First-principles data

SrGa3 (space group P63/mmc), no spin; PBE; energy of formation -0.38 eV per atom
ISSb (space group P3m1, No. 156); r2SCAN+D4; energy of formation -0.28 eV per atom [experiment: ISSb (phase not stated): formation enthalpy -25.4 kcal/mol (vapour pressure measurement)]
K2Se3Ti (space group Cmcm, No. 63); HSEsol; energy of formation -1.38 eV per atom
Li2SnTe4Zn (space group I-4, No. 82); r²SCAN; energy of formation -0.68 eV per atom
Br6Li3Y (space group C2/m, No. 12); r2SCAN+rVV10; energy of formation -1.89 eV per atom
LaRh2Tl (space group P6_3/mmc, No. 194); PBE; energy of formation -0.37 eV per atom
C2Re (space group P6_3/mmc, No. 194); vdW-DF-C09 (remark: doubtful: it includes the strain energy of another functional's geometry); energy of formation 1.28 eV per atom
Pb2BiTaO6 (space group Pmm2); rev-vdW-DF2; energy of formation -1.85 eV per atom
LiBiS2 (space group I41/amd); r²SCAN; energy of formation -0.84 eV per atom
Li2SiO3 (space group Cmc21); HSE06; energy of formation -2.63 eV per atom [experiment: formation enthalpy -1648.1 kJ/mol (298 K)]
MoNTi (space group I4_1md, No. 109); r²SCAN; energy of formation -0.91 eV per atom
AsP3Y4 (space group Pm-3m, No. 221); PBEsol; energy of formation -1.65 eV per atom